PBEsol run on Pt₂NiAl₃ (space group Ibam) finished: cell volume = 392.0 Å³, number of formula units Z = 4
PET-OMAD-S (machine-learned potential) run on CsScGeBr₆ (space group P312) finished: cell volume = 340.5 Å³, number of formula units Z = 1
rev-vdW-DF2 run on Bi₂Se₂S (space group R3̄m) finished: cell volume (hexagonal axes) = 420.8 Å³, number of atoms in the cell = 15
r2SCAN+rVV10 run on Fr₄As₂O₅ (space group Cm) finished: cell volume (22 atoms) = 569.8 Å³
r2SCAN+rVV10 run on TiGeTe₆ (space group C2/m) finished: cell volume = 953.0 Å³, number of formula units Z = 4, volume per atom = 29.78 Å³
rSCAN run on IrSn₂ (space group Fm3̄m) finished: cell volume (Z = 4) = 258.6 Å³
MACE-MPA-0 (machine-learned potential) run on Ge₄AsP₃ (space group I4mm) finished: cell volume = 309.7 Å³, number of atoms in the cell = 16, volume per atom = 19.36 Å³
r2SCAN run on K₂NaLiTe₂ (space group P4̄m2) finished: cell volume = 196.0 Å³, number of formula units Z = 1
PBE+D3(BJ) run on BiAlS₃ (space group R3c) finished: cell volume (hexagonal axes, Z = 6) = 628.5 Å³
r2SCAN+U run on CoVO₃ (space group P1̄) finished: cell volume = 100.8 Å³, number of atoms in the cell = 10
r2SCAN+rVV10 run on Cs₂Pt (space group P6₃/mmc) finished: cell volume (6 atoms) = 216.2 Å³, volume per atom = 36.04 Å³
PET-OMat-S (machine-learned potential) run on PbSi5N8 (space group I-4) finished: cell volume = 306.0 Å³, number of formula units Z = 2
LDA run on cubic NiAs₂ finished: cell volume = 181.6 Å³, number of atoms in the cell = 12
PBEsol run on Al₂NP (space group P3m1) finished: cell volume = 60.03 Å³, number of atoms in the cell = 4
r2SCAN run on K₄NaTlO₄ (space group I222) finished: cell volume (20 atoms) = 386.6 Å³, volume per atom = 19.33 Å³
r2SCAN run on HfCo2In (space group Immm) finished: cell volume = 119.9 Å³, number of atoms in the cell = 8, volume per atom = 14.98 Å³
PET-MAD-S 1.6 (machine-learned potential) run on BaSrBi₂B₂S₈ (space group Cm) finished: cell volume (28 atoms) = 692.6 Å³
r2SCAN+rVV10 run on Hf₂BTe MAX phase finished: cell volume (8 atoms) = 148.1 Å³
PBEsol run on CsIrTe₂ (space group P6₃/mmc) finished: cell volume = 238.3 Å³, number of atoms in the cell = 8
GFN1-xTB (tight binding) run on CSi₂ (space group P3m1) finished: cell volume (Z = 4) = 172.5 Å³, volume per atom = 14.38 Å³
r2SCAN+rVV10 run on TaNbNi₈Al₂ (space group P4̄m2) finished: cell volume = 144.6 Å³, number of formula units Z = 1, volume per atom = 12.05 Å³
PET-OMat-S (machine-learned potential) run on LaInNi2O6 (space group R3) finished: cell volume (hexagonal axes, Z = 3) = 345.4 Å³
r2SCAN+rVV10 run on MgSiO₂(CO₃) (space group P1) finished: cell volume (80 atoms) = 871.2 Å³
r2SCAN+rVV10 run on ZnSnP₂ (space group P31m) finished: cell volume = 1075 Å³, number of atoms in the cell = 48
AM05 run on ZnHg3SSeTe2 (space group Cm) finished: cell volume = 468.9 Å³, number of formula units Z = 2
r2SCAN run on SiGe₅O₁₂ (space group Cm) finished: cell volume (Z = 2) = 515.4 Å³, volume per atom = 14.32 Å³
PBEsol run on SrBiBS₄ (space group C2/m) finished: cell volume = 622.8 Å³, number of atoms in the cell = 28
r2SCAN+rVV10 run on LiBrO₄ (space group I4̄) finished: cell volume = 188.5 Å³, number of atoms in the cell = 12
PBEsol run on HfSi₃C₂Ge₂ (space group P3m1) finished: cell volume = 118.5 Å³, number of atoms in the cell = 8, volume per atom = 14.82 Å³
PET-OMat-S (machine-learned potential) run on Y₆Au₄AlGa (space group Pmmm) finished: cell volume = 280.0 Å³, number of formula units Z = 1, volume per atom = 23.33 Å³
PBEsol run on In₃AlSb₃As (space group Cm) finished: cell volume = 502.5 Å³, number of formula units Z = 2
PET-OMat-S (machine-learned potential) run on Ag₂CdSnSe₄ (space group Aem2) finished: cell volume = 939.6 Å³, number of atoms in the cell = 32